Calculated properties

With rVV10, we obtain for Sn3S2Se4 in P3m1 a unit-cell volume of 232.7 Å³ and a number of formula units Z of 1.

Calculations on Mn2PtNi in P4/mmm with RPBE (remark: not the ground state; doubtful: it relaxed to a cell whose proportions differ from the given one's by over 8%) yield a unit cell volume of 57.59 Å³, a number of atoms in the cell of 4 and a volume per atom of 14.40 Å³.